DFT results

DFT (r2SCAN) run on TaNbC (P-3m1), random mixed crystal finished: mean Ta–C NN distance = 2.19 Å, mean Nb–C NN distance = 2.20 Å
DFT (r2SCAN) run on Y0.75Sc0.25Al3 (Pm-3m), random mixed crystal finished: mean Sc–Al NN distance = 2.93 Å, mean Y–Al NN distance = 2.99 Å
r²SCAN+rVV10 run on SnTe0.741S1.259 (P-3m1), random mixed crystal finished: mean Sn–S NN distance = 2.61 Å, mean Sn–Te NN distance = 2.90 Å
r²SCAN+rVV10 run on Hg0.257Mg0.743Te (F-43m), random alloy finished: mean Hg–Te NN distance = 2.83 Å, mean Mg–Te NN distance = 2.79 Å
r²SCAN+U run on In1.5Fe0.5O3 (R-3c), random mixed crystal finished: mean Fe–O NN distance = 2.08 Å, mean In–O NN distance = 2.19 Å
DFT (r2SCAN) run on Rh0.5Pb0.5O2 (P4_2/mnm), random mixed crystal finished: mean Pb–O NN distance = 2.16 Å, mean Rh–O NN distance = 2.00 Å
r²SCAN+rVV10 run on CdTe0.625S0.375 (P6_3mc), random mixed crystal finished: mean Cd–S NN distance = 2.57 Å, mean Cd–Te NN distance = 2.81 Å
r²SCAN+U run on Mg0.3Ni0.7Au2F8 (P2_1/c), random mixed crystal finished: mean Ni–F NN distance = 2.01 Å, mean Mg–F NN distance = 2.00 Å
DFT (r2SCAN) run on Cu0.492Pt0.508 (Fm-3m), random alloy finished: average NN distance d(Cu–Cu) = 2.65 Å, mean Cu–Pt NN distance = 2.67 Å, average NN distance d(Pt–Pt) = 2.73 Å
r²SCAN+rVV10 run on Hg0.867Pd0.133Se (F-43m), random alloy finished: mean Hg–Se NN distance = 2.66 Å, mean Pd–Se NN distance = 2.46 Å
r²SCAN+U run on ZnV0.5Cr1.5O4 (Fd-3m), random alloy finished: mean V–O NN distance = 2.02 Å, mean Cr–O NN distance = 2.00 Å
r²SCAN+rVV10 run on Ta0.5W0.5S2 (R3m), random mixed crystal finished: mean W–S NN distance = 2.42 Å, mean Ta–S NN distance = 2.45 Å
r²SCAN+rVV10 run on Cd0.514Hg0.486Te (F-43m), random mixed crystal finished: mean Hg–Te NN distance = 2.83 Å, mean Cd–Te NN distance = 2.82 Å
r²SCAN+rVV10 run on MgS0.378Se0.622 (F-43m), random mixed crystal finished: mean Mg–Se NN distance = 2.56 Å, mean Mg–S NN distance = 2.46 Å
DFT (r2SCAN) run on Au0.75Cu1.25O (Pn-3m), random mixed crystal finished: mean Cu–O NN distance = 1.85 Å, mean Au–O NN distance = 2.05 Å